First-principles data

PBE+D3 run on SbPF10 (space group P-1) finished: conventional cell volume (Z = 1) = 173.5 Å³
r²SCAN run on Mn2Cu3Sb4 (space group P63/mmc) finished: conventional cell volume = 336.2 Å³, number of formula units Z = 2
r2SCAN+U+rVV10 run on CoSnWO6 (space group P2) finished: conventional cell volume (Z = 8) = 807.1 Å³
r²SCAN run on CuSbS (space group Pnma) finished: conventional cell volume (Z = 4) = 269.9 Å³
r²SCAN run on IrBi2 (space group Pnma) finished: conventional cell volume = 318.7 Å³, number of atoms in the cell = 12
GGA-PBEsol run on MgY2Cu2 (space group P4/mbm) finished: conventional cell volume (Z = 2) = 208.3 Å³, volume per atom = 20.83 Å³
GGA-PBEsol run on Ni12In2AlGa (space group I4/mmm) finished: conventional cell volume (32 atoms) = 375.0 Å³
MS-B86bl run on AlSe (space group Fm-3m) finished: conventional cell volume = 160.9 Å³, number of formula units Z = 4, volume per atom = 20.12 Å³
revPBE run on wurtzite InAs finished: conventional cell volume (Z = 2) = 120.4 Å³, volume per atom = 30.10 Å³
r²SCAN run on Mn3FeTe4 (space group P-3m1) finished: conventional cell volume (8 atoms) = 190.0 Å³, volume per atom = 23.75 Å³
SOGGA run on Ti5Mo4Ir (space group P4/mmm) finished: conventional cell volume (Z = 1) = 149.9 Å³
r²SCAN run on Na2CdPd2O6 (space group C2/m) finished: conventional cell volume = 275.0 Å³, number of atoms in the cell = 22, volume per atom = 12.50 Å³
r²SCAN run on Co8Sn (space group I4/mmm) finished: conventional cell volume = 213.2 Å³, number of formula units Z = 2
r²SCAN run on LaAlZrO5 (space group P21/c) finished: conventional cell volume (Z = 4) = 437.1 Å³
PET-OMat-S (machine-learned potential) run on InAl4P4As (space group R3m) finished: conventional cell volume (hexagonal axes) = 672.6 Å³, number of formula units Z = 3
PBE+D3(BJ) run on HfSnSe4 (space group P-3m1) finished: conventional cell volume = 150.3 Å³, number of atoms in the cell = 6
non-SCC DFTB (tight binding) run on SiO2 (space group I41/amd) finished: conventional cell volume = 98.16 Å³, number of formula units Z = 4
r2SCAN+rVV10 run on KPb14MoS16 (space group I4/mmm) finished: conventional cell volume = 1652 Å³, number of formula units Z = 2
GGA-PBEsol run on CdZnS2 (space group P3m1) finished: conventional cell volume = 351.5 Å³, number of formula units Z = 4
GGA-PBEsol run on In4AlN4As (space group Imm2) finished: conventional cell volume (20 atoms) = 330.7 Å³
r²SCAN run on Na2SiO3 (space group Cmc21) finished: conventional cell volume (24 atoms) = 304.1 Å³
r²SCAN run on Ca3La2N4 (space group P-3m1) finished: conventional cell volume (Z = 2) = 334.4 Å³, volume per atom = 18.58 Å³
SevenNet-l3i5 (machine-learned potential) run on Cs2MoBr5I (space group I4mm) finished: conventional cell volume = 707.3 Å³, number of atoms in the cell = 18
MACE-MPA-0+D3(BJ) (machine-learned potential) run on CaBiAlO4 (space group C2/m) finished: conventional cell volume (Z = 4) = 433.6 Å³
r2SCAN-L run on Na2CdGe2S6 (space group Cc) finished: conventional cell volume = 1063 Å³, number of atoms in the cell = 44
r2SCAN+D3(BJ) run on kesterite Cu2ZnSiS4 (space group I-4) finished: conventional cell volume (16 atoms) = 281.9 Å³, volume per atom = 17.62 Å³
r2SCAN+rVV10 run on BaLa3Te4 (space group Cmmm) finished: conventional cell volume (Z = 2) = 569.1 Å³
SevenNet-0 (machine-learned potential) run on MgSnGeO5 (space group Amm2) finished: conventional cell volume = 394.3 Å³, number of atoms in the cell = 32, volume per atom = 12.32 Å³
SevenNet-0 (machine-learned potential) run on beta-CuCNS (space group P63mc) finished: conventional cell volume (Z = 2) = 139.9 Å³
rVV10 run on Ag2HgPbS2Te2 (space group Fmm2) finished: conventional cell volume (32 atoms) = 997.4 Å³
HSE run on Sc4PdNi2Cu (space group R-3m) finished: conventional cell volume (hexagonal axes, Z = 3) = 400.4 Å³, volume per atom = 16.68 Å³
r2SCAN+rVV10 run on Na2SnSe3 (space group P21/c) finished: conventional cell volume (24 atoms) = 655.7 Å³, volume per atom = 27.32 Å³